Calculated properties

Rb2CoMnS4 in #5 by r2SCAN → volume of the conventional unit cell 425.9 Å³, number of atoms in the cell 16
Sr2Ag2AsPO8 in #38 by PBEsol → volume of the conventional unit cell 403.5 Å³, number of atoms in the cell 28